DFT results

Crystal & Symmetry & Method & Remark & Result \\
\hline
La$_4$CoO$_8$ & Cmmm, no. 65 & r2SCAN+U & - & site-averaged Co spin moment (incl. induced contributions) 1 μB \\
RuScCa$_2$O$_6$ & No. 14 & DFT-r2SCAN & - & site-averaged Ru spin moment (incl. induced contributions) 2.9 μB \\
Y3MnTe & P21/m & DFT-r2SCAN & With all its spins parallel, the crystal lies 150 meV per spin above this order in r2SCAN+rVV10, which is far less than in the model. So its spins don't follow the model, and none of these values can be relied on & site-averaged Mn spin moment (incl. induced contributions) 2.38 μB \\
V$_6$AlP & Pm$\bar{3}$, no. 200 & DFT-r2SCAN & - & site-averaged V spin moment (incl. induced contributions) 0.21 μB \\
Li$_4$RhO$_4$ & P$\bar{1}$, no. 2 & DFT-r2SCAN & - & site-averaged Rh spin moment (incl. induced contributions) 1 μB \\
TlCuRhCl$_6$ & C2, no. 5 & r2SCAN+U+rVV10 & - & site-averaged Cu spin moment (incl. induced contributions) 1 μB \\
PrCrTeO6 & P-31c & r2SCAN+U & - & site-averaged Cr spin moment (incl. induced contributions) 3 μB \\
Ti$_4$NiAu & P4/mmm, no. 123 & DFT-r2SCAN & - & site-averaged Ni spin moment (incl. induced contributions) 0.28 μB \\
KMnBr$_2$F & P4/mmm, no. 123 & r2SCAN+U+rVV10 & - & site-averaged Mn spin moment (incl. induced contributions) 5 μB \\
CsUIrO$_6$ & Imma, no. 74 & DFT-r2SCAN & - & site-averaged Ir spin moment (incl. induced contributions) 0.87 μB \\
Na$_2$NiSi$_4$O$_{10}$ & P$\bar{1}$, no. 2 & r2SCAN+U & - & site-averaged Ni spin moment (incl. induced contributions) 2 μB \\
CrTa$_2$O$_6$ & P4$_2$/mnm, no. 136 & DFT-r2SCAN & - & site-averaged Cr spin moment (incl. induced contributions) 3.99 μB \\
Rb$_4$FeS$_4$ & P4$_2$/nmc, no. 137 & r2SCAN+rVV10 & - & site-averaged Fe spin moment (incl. induced contributions) 4 μB \\
FeAl$_5$ & I4/mcm, no. 140 & DFT-r2SCAN & With all its spins parallel, the crystal lies 8.3 meV per spin above this order in r2SCAN, which is far less than in the model. So its spins don't follow the model, and none of these values can be relied on & site-averaged Fe spin moment (incl. induced contributions) 1.06 μB \\
TaFe$_2$Al$_5$ & I4/mmm, no. 139 & DFT-r2SCAN & - & site-averaged Fe spin moment (incl. induced contributions) 1.82 μB \\
MnIn$_2$CrO$_6$ & P1, no. 1 & r2SCAN+U & - & site-averaged Mn spin moment (incl. induced contributions) 4 μB; site-averaged Cr spin moment (incl. induced contributions) 3 μB \\